DFT results

TaW2ReS8 (Cm)
functional: rev-vdW-DF2
cell volume: 429.7 Å³
number of formula units Z: 2
volume per atom: 17.90 Å³

Ti2AlB6 (P6/mmm)
functional: r2SCAN
unit cell volume (Z = 1): 76.59 Å³
volume per atom: 8.510 Å³

NbCo4Be2Si2 (P4/mmm)
functional: r2SCAN
conventional cell volume: 96.93 Å³
number of atoms in the cell: 9
volume per atom: 10.77 Å³

NiS (P4/nmm)
functional: r²SCAN+rVV10
cell volume V (4 atoms): 64.64 Å³

AcHf2N3 (P63/mmc)
functional: r2SCAN
unit cell volume: 168.6 Å³
number of formula units Z: 2

NaBiZr2O6 (P4/mmm)
functional: PBEsol
unit cell volume (Z = 1): 137.6 Å³

CuS (P63mc)
functional: LDA
unit cell volume: 265.1 Å³
number of atoms in the cell: 16
volume per atom: 16.57 Å³

fluorite-type ScH2
functional: r2SCAN
conventional cell volume: 107.9 Å³
number of atoms in the cell: 12
volume per atom: 8.990 Å³